Calculated properties

## NaZnZr2F11 (C2/m)
DFT (r2SCAN) results
unit-cell volume: 425.7 Å³
number of formula units Z: 2
volume per atom: 14.19 Å³

## La4CuAg5 (Amm2)
DFT (r2SCAN) results
cell volume V (Z = 2): 514.4 Å³

## Ag2Al (P2_1/m)
hybrid DFT (HSE06) results
cell volume V: 101.2 Å³
number of formula units Z: 2

## ScAgZnSn (Pmmm)
DFT (r2SCAN) results
cell volume (Z = 1): 76.68 Å³
volume per atom: 19.17 Å³

## NCl (Fm-3m)
rev-vdW-DF2 results
unit cell volume: 99.77 Å³
number of atoms in the cell: 8

## TaRh2Al (P4/mmm)
hybrid DFT (HSE06) results
unit cell volume: 57.07 Å³
number of formula units Z: 1
volume per atom: 14.27 Å³

## Zn2Pb2SeS3 (Pm)
hybrid DFT (HSE06) results
unit-cell volume: 200.6 Å³
number of atoms in the cell: 8

## ScTiC2 (R-3m)
DFT-PBE results
volume of the conventional unit cell (hexagonal axes): 136.9 Å³
number of atoms in the cell: 12

## ScSbSe2 (P2_1/m)
r²SCAN+rVV10 results
unit-cell volume (16 atoms): 469.1 Å³

## K8Ag2WS8 (C2)
DFT (r2SCAN) results
unit-cell volume: 1230 Å³
number of formula units Z: 2
volume per atom: 32.36 Å³

## Mn3FePd12 (P4/mmm)
DFT (r2SCAN) results
volume of the conventional unit cell: 235.4 Å³
number of formula units Z: 1
volume per atom: 14.71 Å³

## RbPd3Pb2 (P6/mmm)
DFT (r2SCAN) results
unit-cell volume: 143.4 Å³
number of atoms in the cell: 6
volume per atom: 23.90 Å³